Calculated properties

PET-OMAD-S (machine-learned potential) gives TaMoCN (space group P3m1) a conventional cell volume (4 atoms) of 42.05 Å³ and a volume per atom of 10.51 Å³.

r2SCAN meta-GGA predicts that KSc5O2 (space group P-6m2) has a volume of the conventional unit cell (Z = 1) of 155.4 Å³ and a volume per atom of 19.43 Å³.

r2SCAN meta-GGA gives NbP (space group P6_3/mmc) a conventional cell volume of 76.95 Å³ and a number of formula units Z of 2.

r2SCAN meta-GGA gives Y2Mg3Cu (space group P63/mmc) a cell volume V of 279.4 Å³ and a number of atoms in the cell of 12.